{"compound": "MgTiNiPt", "space_group": "F-43m", "method": "DFT (r2SCAN)", "energy above the convex hull [meV atom⁻¹]": 71, "cohesive energy of the solid [eV atom⁻¹]": 4.82, "DOS at EF [per eV per atom]": 0.30, "band value of the electronic specific heat coefficient [mJ/(mol K²)]": 2.88, "ρ [g/cc]": 9.30, "heat of formation with spin-orbit effects included [eV atom⁻¹]": -0.634}
{"compound": "GaZrSe", "space_group": "I4/mmm", "method": "DFT (r2SCAN)", "energy above the convex hull [meV atom⁻¹]": 48, "cohesive energy of the solid [eV atom⁻¹]": 4.75, "DOS at EF [per eV per atom]": 0.40, "band value of the electronic specific heat coefficient [mJ/(mol K²)]": 2.82, "ρ [g/cc]": 6.91}
{"compound": "Ba2SrTcO6", "space_group": "P21/c", "method": "DFT (r2SCAN)", "energy above the convex hull [meV atom⁻¹]": 0.0, "cohesive energy of the solid [eV atom⁻¹]": 5.50, "DOS at EF [per eV per atom]": 0.18, "band value of the electronic specific heat coefficient [mJ/(mol K²)]": 4.2, "ρ [g/cc]": 5.92}
{"compound": "Mg2Hf2Mn", "space_group": "I4/mmm", "method": "PBEsol+DMFT", "Sommerfeld parameter γ [mJ/(mol K²)]": 8.130}
{"compound": "SrMg6Ag2", "space_group": "P4/mmm", "method": "DFT (r2SCAN)", "energy above the convex hull [meV atom⁻¹]": 36, "cohesive energy of the solid [eV atom⁻¹]": 2.10, "DOS at EF [per eV per atom]": 0.44, "band value of the electronic specific heat coefficient [mJ/(mol K²)]": 9.27, "ρ [g/cc]": 3.47}
{"compound": "C15 HfW2", "space_group": "Fd-3m", "method": "DFT (r2SCAN)", "energy above the convex hull [meV atom⁻¹]": 0.0, "cohesive energy of the solid [eV atom⁻¹]": 7.60, "DOS at EF [per eV per atom]": 0.36, "band value of the electronic specific heat coefficient [mJ/(mol K²)]": 2.55, "ρ [g/cc]": 16.61, "heat of formation with spin-orbit effects included [eV atom⁻¹]": -0.157, "expt.": "density = 17.03 g/cm³ (Cu2Mg type)"}
{"compound": "V3ZrS8", "space_group": "R-3m", "method": "PBEsol+DMFT", "Sommerfeld parameter γ [mJ/(mol K²)]": 36.66}
{"compound": "YbIn2Se4", "space_group": "Cccm", "method": "r2SCAN+rVV10", "CV at 50 K [J/(mol K)]": 83.3, "CV at 100 K [J/(mol K)]": 134.4, "CV at 200 K [J/(mol K)]": 161.7, "CV at 298 K [J/(mol K)]": 168.7, "CV at 600 K [J/(mol K)]": 172.9, "CV at 1000 K [J/(mol K)]": 174.3}
{"compound": "Ho2Nb3Ge4", "space_group": "Pnma", "method": "DFT (r2SCAN)", "energy above the convex hull [meV atom⁻¹]": 0.0, "DOS at EF [per eV per atom]": 0.33, "band value of the electronic specific heat coefficient [mJ/(mol K²)]": 6.93, "ρ [g/cc]": 8.88}
{"compound": "Ti2Ni2GeSb", "space_group": "I-42d", "method": "DFT (r2SCAN)", "CV at 50 K [J/(mol K)]": 27.0, "CV at 100 K [J/(mol K)]": 81.6, "CV at 200 K [J/(mol K)]": 126.0, "CV at 298 K [J/(mol K)]": 138.0, "CV at 600 K [J/(mol K)]": 147.0, "CV at 1000 K [J/(mol K)]": 148.8}
{"compound": "TiGeSi", "space_group": "C2/c", "method": "DFT (r2SCAN)", "vibrational entropy at 50 K [J/(mol K)]": 3.3, "vibrational entropy at 100 K [J/(mol K)]": 17.7, "vibrational entropy at 200 K [J/(mol K)]": 50.7, "vibrational entropy at 298 K [J/(mol K)]": 75.9, "vibrational entropy at 600 K [J/(mol K)]": 125.4, "vibrational entropy at 1000 K [J/(mol K)]": 162.9}
{"compound": "amorphous Fe0.68Si0.16B0.16", "method": "DFT (r2SCAN)", "remark": "a learned potential made the glass", "phonon entropy Sph (T = 300 K) [k_B per atom]": 2.90, "phonon zero-point energy [meV atom⁻¹]": 50.3}